Computed values

At the r²SCAN level, MgCuGa (space group Pnma) shows a unit cell volume of 190.1 Å³, a number of formula units Z of 4 and a volume per atom of 15.84 Å³. According to DFT-LDA, tetragonal ordered Ca0.5Sr0.5SnO3 (space group P4/mmm, No. 123) has a unit cell volume of 130.2 Å³ and a number of atoms in the cell of 10. At the GGA-PBE level, trigonal K3Sc5O9 (space group P-3m1, No. 164) shows a unit cell volume (Z = 1) of 248.2 Å³ and a volume per atom of 14.60 Å³. According to r²SCAN+rVV10, cubic Cs2NbBr6 (space group Fm-3m, No. 225) has a volume of the unit cell of 1221 Å³ and a number of atoms in the cell of 36. According to r²SCAN, tetragonal V5Ge3 (space group I4/mcm, No. 140) has a volume of the unit cell (32 atoms) of 442.9 Å³. According to r²SCAN, tetragonal Rh8Ge (space group I4/mmm, No. 139) has a cell volume V of 248.1 Å³, a number of atoms in the cell of 18 and a volume per atom of 13.78 Å³. At the r²SCAN level, tetragonal Co4IrNiAl6 (space group P4mm, No. 99) (remark: doubtful) shows a volume of the conventional unit cell (12 atoms) of 142.0 Å³. According to HSE, monoclinic PbY2Te4 (space group P2/m, No. 10) has a unit cell volume (Z = 1) of 251.2 Å³ and a volume per atom of 35.89 Å³.